Simulation summary

DFT (PBE) gives CdPtF6 [R-3] a cell volume V (hexagonal axes) of 361.2 Å³, a number of formula units Z of 3 and a volume per atom of 15.05 Å³.
HSE06 hybrid DFT gives GaSe3 [P-1, No. 2] a unit cell volume of 526.7 Å³, a number of formula units Z of 4 and a volume per atom of 32.92 Å³.
DFT (PBEsol) predicts that Cs3TiS4 [Pmm2, No. 25] has a conventional cell volume of 515.2 Å³ and a number of formula units Z of 2.
r2SCAN meta-GGA predicts that LiClO4 [Pnma] has a unit cell volume (Z = 4) of 283.0 Å³.